Calculated properties

rhombohedral Mg₂P₂Se₆ (R3̄)
functional: r²SCAN+rVV10
electron mass (in the ab plane): 0.44 m_e

rhombohedral Na₄YNp₃Se₈ (R3̄m)
functional: r²SCAN+rVV10
electron mass (in the ab plane): 0.42 m_e
electron mass (along c): 0.70 m_e

monoclinic Na₃MgIr₂O₆ (C2/m)
functional: r²SCAN
electron mass (along b): 23 m_e
electron mass (along [10−1]): 38 m_e

monoclinic C₆H₁₄Cl₂N₈Sn (P2₁/c)
functional: r²SCAN+rVV10
electron mass (at 3° from [101]): 11 m_e
electron mass (along b): 12 m_e
electron mass (at 17° from [10−1]): 19 m_e

SrYAuTe3 (Cmcm)
functional: r²SCAN+rVV10
electron mass (along a): 0.36 m_e
electron mass (along c): 1.7 m_e
electron mass (along b): 1.8 m_e

Ce4N2Se3 (Pnma)
functional: r²SCAN
electron mass (along c): 2.1 m_e
electron mass (along b): 2.3 m_e
electron mass (along a): 3.3 m_e

triclinic C₂₀H₂₂AuF₆N₂O₆Sb (P1̄)
functional: r²SCAN+rVV10
electron mass (at 5° from a): 1.0 m_e
electron mass (at 12° from the normal to the ac plane): 7.4 m_e

monoclinic K₂PbPuBr₈ (P2/m)
functional: r²SCAN+rVV10
electron mass (along a): 17 m_e